Ca5P3 [P6_3/mcm] was studied in r²SCAN, where its nearest neighbours (Ca–P) equals 2.84 Å. Within r²SCAN, V2W3Cr2 [R-3m] is found to have a nearest neighbours (V–Cr) of 2.57 Å, a nearest neighbours (W–Cr) of 2.61 Å and a nearest neighbours (W–W) of 2.61 Å. Ti3Ge2 [P4/mbm] was studied in r²SCAN, where its nearest neighbours (Ge–Ge) equals 2.55 Å and its nearest neighbours (Ti–Ge) equals 2.58 Å. Within r²SCAN+rVV10, RbAuGeSe3 [C2/m] is found to have a nearest neighbours (Ge–Se) of 2.34 Å, a nearest neighbours (Au–Se) of 2.42 Å and a nearest neighbours (Rb–Au) of 3.61 Å. Within r²SCAN, Nb2CrFe [P4/mmm] is found to have a nearest neighbours (Nb–Cr) of 2.67 Å and a nearest neighbours (Nb–Fe) of 2.68 Å. ErMoB3 [P2_1/m] was studied in r²SCAN, where its nearest neighbours (B–B) equals 1.77 Å, its nearest neighbours (Mo–B) equals 2.28 Å and its nearest neighbours (Er–B) equals 2.61 Å. Within r²SCAN+U+rVV10, KNiFe2Cl8 [C2/m] is found to have a nearest neighbours (Fe–Cl) of 2.22 Å, a nearest neighbours (Ni–Cl) of 2.37 Å and a nearest neighbours (K–Cl) of 3.15 Å. Pd3InSb2 [P2_1/m] was studied in r²SCAN, where its nearest neighbours (Pd–Sb) equals 2.66 Å and its nearest neighbours (Pd–In) equals 2.71 Å. CsK2Au3As2 [R-3m] was studied in r²SCAN+rVV10, where its nearest neighbours (Au–As) equals 2.51 Å, its nearest neighbours (K–As) equals 3.35 Å and its nearest neighbours (Cs–Au) equals 3.86 Å. Li2Ag2MgCl6 [C2/m] was studied in r²SCAN, where its nearest neighbours (Mg–Cl) equals 2.49 Å, its nearest neighbours (Li–Cl) equals 2.54 Å and its nearest neighbours (Ag–Cl) equals 2.71 Å. Zr3Cu4Sn4 [Immm] was studied in r²SCAN, where its nearest neighbours (Cu–Sn) equals 2.53 Å, its nearest neighbours (Zr–Sn) equals 2.92 Å and its nearest neighbours (Zr–Cu) equals 3.07 Å. MnSn3 [Cmce] was studied in r²SCAN, where its nearest neighbours (Mn–Sn) equals 2.79 Å.